DFT results

Gd3Os2O10 [P-1] by r2SCAN meta-GGA -> Gd 5d PDOS at EF (states/eV/Gd atom) 0.043, Gd 4f PDOS at EF (states/eV/Gd atom) 0.006, Os 5d PDOS at EF (states/eV/Os atom) 0.70, O 2p PDOS at EF (states/eV/O atom) 0.14